According to r²SCAN+U, bismuth manganite (P2<sub>1</sub>/c) has a total spin moment per formula unit of 4.0 μB.

At the optB86b-vdW level, AgAuI<sub>4</sub> (P2<sub>1</sub>/c) shows a total spin moment per formula unit of 0.00 μB.

At the rVV10 level, MoMnFeZn (F-43m) (remark: another spin order may be lower) shows a total spin moment per formula unit of 0.87 μB.

According to r²SCAN+rVV10, AgBiBr<sub>4</sub> (Imma) has a total spin moment per formula unit of 0.00 μB.

At the r2SCAN level, Li<sub>2</sub>BaO(O<sub>2</sub>) (P4/mmm) shows a total spin moment per formula unit of 0.00 μB.

According to RPBE, VCo<sub>3</sub> (P6<sub>3</sub>/mmc) has a total spin moment per formula unit of 1.8 μB.

According to r²SCAN+D4, ScBr2 (P63/mmc) (remark: the magnetic order is undecided) has a total spin moment per formula unit of 0.00 μB.

At the mBEEF level, B2 CoFe (Pm-3m) shows a total spin moment per formula unit of 4.81 μB.

At the HSE06 level, La<sub>2</sub>CoPtO<sub>6</sub> (P2<sub>1</sub>/c) (remark: other calculations of this phase find no net moment) shows a total spin moment per formula unit of 3.0 μB.

At the r2SCAN level, Y<sub>2</sub>N (I4<sub>1</sub>/amd) shows a total spin moment per formula unit of 0.92 μB.

At the HSEsol level, Th<sub>3</sub>SbAs<sub>3</sub> (P2<sub>1</sub>3) shows a total spin moment per formula unit of 0.00 μB.

According to r²SCAN+rVV10, TaReS<sub>2</sub>I<sub>2</sub> (Imm2) has a total spin moment per formula unit of 0.00 μB.

At the r²SCAN+rVV10 level, monoclinic lithium metazirconate (C2/c) shows a total spin moment per formula unit of 0.00 μB.

At the PBEsol level, MgMnCu<sub>2</sub>S<sub>4</sub> (I-42m) shows a total spin moment per formula unit of 3.00 μB.

According to LDA, VFeP<sub>2</sub>S<sub>6</sub> (C2) (remark: another spin order may be lower) has a total spin moment per formula unit of 1.0 μB.

According to r²SCAN+U, Pb2NiTeO6 (R-3) has a total spin moment per formula unit of 0.00 μB.